Computed values

1. rhombohedral HPRa (#160): r²SCAN+rVV10 shifted to the HSE06 gap calculated onset above band gap 0.30 eV, onset of direct absorption at 10 per μm 2.47 eV, direct absorption at 589 nm 5.2 per μm, efficiency of an ideal solar cell 0.5 μm thick by direct absorption 18.8 %
2. orthorhombic ordered Cd0.5Zn0.5S0.75Se0.25 (#38), V_Zn⁰ defect, calculated in a cell of 32 atoms: DFT-r2SCAN mean outward shift of the defect site's first shell of neighbours -0.032 Å, largest shift of a host atom 0.238 Å
3. triclinic C9H12N2O3 (#2): r²SCAN+rVV10 bulk over shear modulus 2.32, longitudinal sound speed 3.98 km/s, transverse sound speed 2.08 km/s, mean sound speed 2.33 km/s, Debye temperature 341 K, minimum lattice thermal conductivity 1.1 W/(m K)
4. triclinic KC3O5N4H (#2): DFT-r2SCAN shear modulus 8 GPa, Young's modulus 22 GPa
5. triclinic Cl4GdNa (#2): r²SCAN+rVV10 mean phonon frequency (Na) 137 cm-1, mean phonon frequency (Gd) 110 cm-1, mean phonon frequency (Cl) 163 cm-1
6. tetragonal Br4Cs2I2Mn (#139): r²SCAN+U+rVV10 mean electron effective mass 0.42 m_e
7. orthorhombic BiC4N4RbS4 (#18): DFT-r2SCAN rms displacement at 298 K (C, a) 0.156 Å, rms displacement at 298 K (C, b) 0.147 Å, rms displacement at 298 K (C, c) 0.155 Å, rms displacement at 298 K (N, a) 0.165 Å, rms displacement at 298 K (N, b) 0.160 Å, rms displacement at 298 K (N, c) 0.179 Å
8. tetragonal AuCo2In (#123): PBEsol+DMFT largest lasting moment of a d shell in the paramagnet 1.053 μB, largest instantaneous moment of a d shell 1.625 μB, mass enhancement of the quasiparticles 3.346
9. scheelite DyO4V: DFT-HSE06 electronic permittivity 4.32, refractive index 2.08, birefringence 0.086, reflectance below the gap 0.123, electronic polarisability 8.83 Å³ per formula unit
10. double perovskite La2NaO6Ta: DFT-r2SCAN nearest neighbours (Ta–O) 1.98 Å, nearest neighbours (Na–O) 2.33 Å, nearest neighbours (La–O) 2.37 Å
11. orthorhombic Ba4MgN6Si2 (#70): diffusion Monte Carlo on cohesion (with LDA's fixed nodes) cohesive energy by diffusion Monte Carlo 4.76 eV per atom
12. Ba3AgTeO6Cl (P21/m): DFT-HSE06 calculated band gap 2.45 eV
13. rhombohedral B2CPu (#166): DFT-PBEsol density of states within about 0.4 eV of the Fermi level 1.298 states/eV per atom, spin polarisation near the Fermi level 80.66 %, largest spin moment on one atom 4.266 μB
14. PbB2SnO6 (R-3), +3% uniaxial strain along [0001]: r²SCAN0+SOC calculated smallest direct gap 6.239 eV
15. tetragonal AgInSnTe4 (#82): r²SCAN and r²SCAN+rVV10 largest Pockels coefficient 11.5 pm/V, largest n3r 398 pm/V, largest n3r over the permittivity along the field 30.3 pm/V
16. RbSr10PbSb9 (Iba2): DFT-HSE06 calculated least direct gap 0.67 eV
17. CsCl-type RuSi (#221), shear strain of +1.12% between the [110] and [001] directions: PET-OMAD-S (machine-learned potential) lowest optical phonon at the zone centre (negative if imaginary) 227.5 cm⁻¹
18. fresnoite (Ba2O8Si2Ti): DFT-r2SCAN net magnetic moment 0.00 μB/atom
19. orthorhombic BaO4Y2 (#62): DFT-r2SCAN shear modulus 63.6 GPa, Young's modulus 163 GPa, Poisson ratio 0.28, density 5.77 g/cm³, hydrostatic bulk modulus 123 GPa, universal anisotropy index 0.11; vs measured: Young's modulus = 108 GPa (orthorhombic)
20. monoclinic BFKO4P (#9), calculated at 600 K: DFT-r2SCAN median speed (heat carriers along the best direction) 2.3 km/s, median lifetime (heat carriers along the best direction) 0.56 ps
21. tetragonal ordered LaSe0.8S0.2 (#139): r²SCAN+rVV10 elastic constant (C11) 123 GPa, elastic constant (C12) 87.9 GPa, elastic constant (C13) 21.6 GPa, elastic constant (C33) 191 GPa, elastic constant (C44) 18.1 GPa, elastic constant (C66) 85.5 GPa
22. Sc6CuSb2 (P-62m): DFT-r2SCAN plasma frequency 2.17 eV, rms Fermi velocity 2.46 ×10⁵ m/s, resistivity times mean free path 27.2 ×10⁻¹⁶ Ω m², lowest plasma frequency 1.52 eV, highest plasma frequency 3.08 eV, resistivity times mean free path along best axis 14.1 ×10⁻¹⁶ Ω m²
23. BaAg2GeSe4 (I222): r²SCAN+rVV10 shifted to the HSE06 gap refractive index at long wavelengths 2.64, electronic permittivity 6.98, refractive index at 589 nm 2.92, birefringence at long wavelengths 0.188, birefringence at 589 nm 0.255, onset of direct absorption at 1 per μm 2.24 eV
24. trigonal GeMn2Rh3 (#164): DFT-HSE06 calculated band gap 0.00 eV